DFT (r2SCAN) gives the (100) surface of Zr6ZnSn [Pm-3] (ending in half a plane of Zr over Zr2Zn and, on the other side, ending in half a plane of Zr over Zr2Sn) an averaged surface energy E_surf of 1.70 J/m² and an average isotropic surface stress (positive = tensile) of 1.6 N/m. r2SCAN with HSE06 band edges predicts that a Sr-on-Sc antisite in triclinic SrSc2Se4O12 [P-1] (1e site at (0.5, 0.5, 0), most favorable growth conditions for the defect) (remark: further charges may be stable) has a formation energy (EF = Eg/2) of 0.70 eV. DFT (r2SCAN) predicts that Sr2Mg12Au7 [P-6] has a product of resistivity and electron mean free path along the least favourable axis of 21.6 ×10⁻¹⁶ Ω m². DFT (r2SCAN) predicts that tetragonal Pt2NiTi [I4/mmm] has an unscreened plasma frequency of 4.02 eV, a Fermi velocity vF (rms) of 4.03 ×10⁵ m/s, a product of resistivity and mean free path of 13.8 ×10⁻¹⁶ Ω m², a min. plasma freq. of 3.72 eV, a ħω_p (max) of 4.56 eV and a resistivity scaling figure of merit ρλ for the best axis of 10.9 ×10⁻¹⁶ Ω m². DFT (r2SCAN) predicts that tetragonal ZnRu2Mn [P4/mmm] has an interband part of Im ε(ω) at a photon energy of 0.5 eV of 52, an interband part of Im ε(ω) at a photon energy of 0.75 eV of 58, an interband part of Im ε(ω) at a photon energy of 1 eV of 50, an interband part of Im ε(ω) at a photon energy of 1.25 eV of 53, an interband part of Im ε(ω) at a photon energy of 1.5 eV of 41 and an interband part of Im ε(ω) at a photon energy of 2 eV of 25. hybrid DFT (HSE06) gives an O self-interstitial in cubic copper(I) oxide (Cu2O) [Pn-3m] a (2-/1-) charge transition level above the VBM of 1.96 eV and a (2-/1-) charge transition level below the CBM of 0.07 eV. r2SCAN+D4 predicts that triclinic Ta7Ag4SbF48 [P1] (remark: the magnetic order is undecided) has a site magnetic moment (max.) of 0.62 μ_B and a Js of 0.05 T. DFT (r2SCAN) predicts that tetragonal In2AuAgS4 [I-4] (remark: doubtful: the gap is so narrow that the bands may be inverted) has a directionally averaged hole effective mass (harmonic mean) of 0.152 m₀. r2SCAN with spin–orbit coupling predicts that holes in MgZnSe2 [Pmc21] has a thermopower at room temperature for a doping level of 1e+18 cm⁻³ of 553 μV/K, a thermopower at room temperature for a doping level of 1e+19 cm⁻³ of 357 μV/K, a thermopower at room temperature for a doping level of 1e+20 cm⁻³ of 174 μV/K and a thermopower at room temperature for a doping level of 1e+21 cm⁻³ of 52 μV/K. DFT (r2SCAN) predicts that monoclinic LiPr2C2N4F3 [C2/c] has a C44 of 50.9 GPa, a C55 of 55.3 GPa, a C66 of 30.7 GPa, a C15 of 35.5 GPa, a C25 of 20.9 GPa and a C35 of 10.4 GPa. DFT (r2SCAN) gives tetragonal MoGaO4F [P4/nmm] a lowest ω_opt(Γ) (< 0 if imaginary) of -81.28 1/cm. DFT (r2SCAN) predicts that orthorhombic potassium triniobate (KNb3O8) [Cmcm] (at T = 300 K) has a v_median of heat carriers along the axis of smallest κ of 2.1 km s⁻¹ and a median lifetime of heat-carrying phonons along the direction of lowest thermal conductivity of 27 ps. r2SCAN+U predicts that monoclinic Ni2K2TeO6 [C2/m] has an absolute local spin moment on Ni including SOC of 1.69 μ_B. DFT (r2SCAN) gives C on O's site next to Si on Al's site in alpha-Al2O3 [R-3c] a (2+/3+) charge transition level above the VBM of 1.25 eV, a (1+/2+) charge transition level above the VBM of 1.49 eV, a (0/1+) charge transition level above the VBM of 2.35 eV, a (1-/0) charge transition level above the VBM of 4.07 eV and a (3-/1-) charge transition level above the VBM of 6.81 eV. r2SCAN+rVV10 with HSE06 band edges predicts that cubic MnS (100)/cubic AlP (110) has a valence band offset (MnS relative to AlP) of -0.07 eV and a conduction band offset (MnS relative to AlP) of 0.49 eV. r2SCAN+rVV10 gives a rock-salt TbN (100)/cubic BP (110) junction an interfacial work of separation of 0.65 J/m², a shortest nearest-neighbor distance across the interface of 2.95 Å and an interface dipole of -1.36 eV. hybrid DFT (HSE06) predicts that cubic sodium gallium hydride (NaGaH4) [F-43m] has a lowest ω_opt(Γ) (< 0 if imaginary) of -397.6 1/cm. DFT (r2SCAN) predicts that trigonal TiHfCSb [P-3m1] has a PDOS(EF) of hafnium 5d orbitals per eV per atom of Hf of 0.48, a PDOS(EF) of titanium 3d orbitals per eV per atom of Ti of 1.15, a PDOS(EF) of carbon 2p orbitals per eV per atom of C of 0.085, a PDOS(EF) of antimony 5s orbitals per eV per atom of Sb of 0.025 and a PDOS(EF) of antimony 5p orbitals per eV per atom of Sb of 0.54. r2SCAN+rVV10 predicts that amorphous 36.2Al2O3–29SiO2–26.1HfO2–8.7La2O3 (mol%) (remark: a learned potential made the glass) has a specific heat capacity in the harmonic approximation at 100 K of 0.171 J/g·K, a specific heat capacity in the harmonic approximation at 150 K of 0.270 J/g·K, a specific heat capacity in the harmonic approximation at 200 K of 0.355 J/g·K, a specific heat capacity in the harmonic approximation at 250 K of 0.422 J/g·K, a specific heat capacity in the harmonic approximation at room temperature of 0.476 J/g·K and a specific heat capacity in the harmonic approximation at 400 K of 0.550 J/g·K. rev-vdW-DF2 predicts that orthorhombic GaPt2Cd [Fmmm] has a mean density of states in a window of roughly ±0.4 eV centred on EF of 0.312 states/eV per atom. PBEsol+DMFT gives orthorhombic Zn3Pt3PdMn [Pmmm] a maximum PM-phase persistent d-shell moment of 3.956 μ_B and a max. instantaneous d moment of 4.052 μ_B. DFT (r2SCAN) predicts that a low-temperature monoclinic barium bismuthate(001) slab [P2_1/c] (top layer 2 O, then 2 Bi, from the bulk band edges) has an E_vac − E_VBM of 4.67 eV. DFT (r2SCAN) gives tetragonal Zn4RbAs3 [P4/mmm] a K0 of 38 GPa. DFT (r2SCAN) gives tetragonal Pd4Mn3Ge [I4/mmm] a net spin moment of 0.57 μ_B/atom. DFT (r2SCAN) predicts that Zr2Pt2Al [P4/mbm] has a mean atoms-in-molecules (AIM) charge on Zr of 1.77 e, a mean atoms-in-molecules (AIM) charge on Pt of -2.09 e and a mean atoms-in-molecules (AIM) charge on Al of 0.64 e. DFT-PBEsol gives tetragonal Ga4WCrTi4 [P4/m] an atomic volume of 15.4 Å³/atom. DFT (r2SCAN) predicts that orthorhombic RhMoV6 [Cmmm] has an electric field gradient (EFG) Vzz at molybdenum nuclei of 7.64 ×10²¹ V/m², an electric field gradient asymmetry η at the molybdenum nucleus of 0.30, a magnitude of CQ(Mo) of 4.06 MHz, a frequency of the uppermost Mo NQR line of 1.20 MHz, an electric field gradient (EFG) Vzz at rhodium nuclei of -1.54 ×10²¹ V/m² and an electric field gradient asymmetry η at the rhodium nucleus of 0.24. r2SCAN+rVV10 with HSE06 band edges gives cubic Na2Se (111)/rhombohedral GeSb2Te4 (0001) a valence band offset (Na2Se relative to GeSb2Te4) of -0.65 eV. DFT (r2SCAN) gives Ca4Al6O13 [I-43m] a maximum longitudinal piezoelectric stress coefficient of 0.39 C m⁻², a longitudinal d_max of 4.9 pC/N, a highest piezoelectric d constant for shear deformation of 8.5 pC/N, an abs(dh) of 0.0 pC/N, an effective g33 along the optimum direction of 83.0 mV m/N and a maximum thickness-mode electromechanical coupling coefficient k_t² of 1.7 %. r2SCAN+rVV10 gives Sr(111) on ThO2(110) (fluorite structure) (remark: this method failed a lab check: a work of adhesion's change between two substrates) an interfacial work of separation of 1.04 J/m², a Wad (capped at 2γ_metal) of 0.86 J/m² and a wetting angle θ of 0 deg. DFT (r2SCAN) gives rhombohedral CrFeS3 [R3c] a net spin moment of 0.00 μ_B/atom. HSE06+D3(BJ) predicts that monoclinic SnNbZr2S8 [P2/m] (remark: without LO-TO splitting) has a highest Γ-point phonon frequency of 376 1/cm.